compound  symmetry  functional  result
Pd3CuGa4  R3  r2SCAN meta-GGA  distance to the convex hull 6 meV/atom; E_coh per atom 3.96 eV atom⁻¹; DOS at EF 0.17 per eV per atom; Sommerfeld parameter γ from the bare DOS at EF 3.12 mJ/(mol K²); crystal density 9.49 g/cm3
Cs2YZn3F12  R-3m  r2SCAN meta-GGA  distance to the convex hull 20 meV/atom; E_coh per atom 4.13 eV atom⁻¹; DOS at EF 0.19 per eV per atom; Sommerfeld parameter γ from the bare DOS at EF 8.3 mJ/(mol K²); crystal density 4.35 g/cm3
Sr2PtCuN  P4/mmm  r2SCAN meta-GGA  distance to the convex hull 84 meV/atom; E_coh per atom 4.20 eV atom⁻¹; DOS at EF 0.21 per eV per atom; Sommerfeld parameter γ from the bare DOS at EF 2.45 mJ/(mol K²); crystal density 7.26 g/cm3; formation enthalpy with spin-orbit coupling -0.570 eV atom⁻¹
Sr2AuIn  P21/m  r2SCAN meta-GGA  distance to the convex hull 68 meV/atom; E_coh per atom 2.98 eV atom⁻¹; DOS at EF 0.67 per eV per atom; Sommerfeld parameter γ from the bare DOS at EF 6.28 mJ/(mol K²); crystal density 6.12 g/cm3; formation enthalpy with spin-orbit coupling -0.630 eV atom⁻¹